{"formula": "Ga4TeSe3", "sg": "P3m1", "xc": "SevenNet-l3i5+D3(BJ) (machine-learned potential)", "volume of the unit cell [Å³]": 210.0, "number of formula units Z": 1}
{"formula": "Li5CoFe2O8", "sg": "C2", "xc": "r²SCAN+U", "cell volume V (Z = 2) [Å³]": 272.0, "volume per atom [Å³]": 8.500}